Calculated properties

According to r2SCAN+rVV10, SbP5O15 (P2_1/m, No. 11) has a computed monolayer bandgap Eg of 0.88 eV, a computed lowest single-layer direct bandgap of 0.94 eV and a computed monolayer band gap with spin-orbit coupling of 0.89 eV.
At the hybrid DFT (HSE06) level, a (10-10)-oriented surface of Ti2Rh3Cu (P-3m1, No. 164) (7.4 Å thick film) (remark: doubtful: it includes the strain energy of another functional's geometry) shows an E_surf of 2.43 J/m².
At the r2SCAN+rVV10 level, Bi3TeSe3 (P2_1/m, No. 11) shows a number of electrons in occupied 6s states per Bi atom of 2.0, an occupied Bi 6s band center relative to the Fermi level of -11.36 eV, a number of electrons in occupied 6p states per Bi atom of 2.5, a number of electrons in occupied 5s states per Te atom of 1.9, an occupied Te 5s band center relative to the Fermi level of -11.86 eV and a number of electrons in occupied 5p states per Te atom of 4.3.
At the DFT (r2SCAN) level, CsTlF2 (C2/m) shows an energy separation ΔE to the next valence band of 0.24 eV.
At the hybrid DFT (HSE06) level, a (311)-oriented surface of half-Heusler TaCoSn (terminated by a half layer of Sn over Ta, from the bulk band edges) shows a valence band maximum below the vacuum level of 5.20 eV.
At the DFT (r2SCAN) level, BaCu2Ge2 (I4/mmm, No. 139) shows a plasma energy ħω_p of 5.20 eV, a root-mean-square Fermi velocity of 7.44 ×10⁵ m/s, a resistivity–mean free path product (ρλ) of 14.1 ×10⁻¹⁶ Ω m², a smallest principal plasma frequency of 4.98 eV, a maximum plasma energy ħω_p of 5.60 eV and a best-axis ρλ of 13.8 ×10⁻¹⁶ Ω m².
According to DFT (r2SCAN), the NiSi2/Si (001) metal-semiconductor junction, with segregated Cl has a specific interfacial energy of 0.60 J/m².
According to DFT (r2SCAN), AgPt(PO4)2 (P-1, No. 2) has an incompressibility of 32 GPa.